Computed values

NiHf3Se6 (space group P63cm) by r²SCAN+rVV10 → density 7.94 g/cm^3, E_compound − E_competing phases 41 meV per atom, E_coh 5.47 eV atom⁻¹
MgCdSb4 (space group F222), temperature: 600, bands: hse06, doping: 19 by Boltzmann transport with scattering in proportion to the density of states (r²SCAN's bands fitted to HSE06's, with spin-orbit coupling) → S (n_e = 10¹⁹ cm⁻³, T = 600 K, τ⁻¹ ∝ DOS) -156 μV/K, p-type Seebeck coefficient S (10¹⁹ cm⁻³, 600 K, DOS-proportional scattering) 260 μV/K
RuNb2Ta (space group F-43m) by r2SCAN meta-GGA → V/N 17 A^3/atom
LuYInSbO7 (space group Imma) by HSE06 hybrid DFT → calculated E_g (direct) 3.91 eV